tetragonal ScNbGa2 (space group No. 123) was studied in MACE-MPA-0 (machine-learned potential), where its unit cell volume (4 atoms) equals 69.80 Å³. Within r2SCAN meta-GGA, trigonal Ba8Ta7O24 (space group No. 164) is found to have a unit cell volume (Z = 1) of 550.3 Å³ and a volume per atom of 14.11 Å³. Within r²SCAN+SOC, tetragonal Cu3GeS4 (space group No. 121) is found to have a unit cell volume of 287.3 Å³, a number of formula units Z of 2 and a volume per atom of 17.96 Å³. orthorhombic barium metatantalate (space group No. 63) was studied in r2SCAN meta-GGA, where its unit cell volume equals 529.2 Å³ and its number of atoms in the cell equals 36. monoclinic Rb2CeBr4F2 (space group No. 12) was studied in r²SCAN+rVV10, where its unit cell volume (Z = 2) equals 536.0 Å³ and its volume per atom equals 29.78 Å³. Within MACE-MPA-0 (machine-learned potential), Sr2MoRuO6 (space group I4/m) is found to have a unit cell volume of 257.8 Å³, a number of formula units Z of 2 and a volume per atom of 12.89 Å³. tetragonal CaIr2SiGe (space group No. 107) was studied in LAK, where its unit cell volume (10 atoms) equals 176.0 Å³ and its volume per atom equals 17.60 Å³. orthorhombic ZnCdSe2 (space group No. 65) was studied in Stillinger-Weber (force field), where its unit cell volume equals 440.5 Å³ and its number of formula units Z equals 4. monoclinic GaAl3As2PSb (space group No. 6) was studied in DFT-LDA, where its unit cell volume equals 184.9 Å³ and its number of formula units Z equals 1. tetragonal K2Li2SeTe (space group No. 99) was studied in BLYP+D3(BJ), where its unit cell volume equals 149.0 Å³ and its number of atoms in the cell equals 6. Within r2SCAN meta-GGA, tetragonal Ba2Sr2Fe3O8 (space group No. 139) is found to have a unit cell volume of 434.7 Å³ and a number of atoms in the cell of 30. CrNiP (space group P-62m) was studied in SCAN+rVV10, where its unit cell volume equals 105.6 Å³ and its number of atoms in the cell equals 9.